Computed values

Task: estimate the HSE12 result for Hf6TeSe3 in Amm2.
Answer: calculated band gap 0.00 eV

Task: estimate the r²SCAN result for Ba4Ag2Au in C2/m.
Answer: formation energy per atom -0.38 eV per atom

Q: What does r2SCAN+rVV10 with HSE06 band edges give for the orthorhombic AlGaN2(010) [wurtzite (10-10)]/hexagonal BeO(10-10) heterojunction?
A: The ΔEv (AlGaN2 relative to BeO) is 1.68 eV and the ΔEc (AlGaN2 relative to BeO) is -3.52 eV.

Q: What does r2SCAN+rVV10 give for the (110) surface of Cd3AsTe2 in Cmc21?
A: The surface energy σ is 0.31 J m-2.